Calculated properties

When Rb2AlBiH2 (space group Imm2) is calculated with r2SCAN, the cell volume is 327.5 Å³, the number of atoms in the cell is 12 and the volume per atom is 27.29 Å³.
When GaS (space group P-3m1) is calculated with HSE06+D3, the volume of the unit cell is 87.29 Å³ and the number of formula units Z is 2.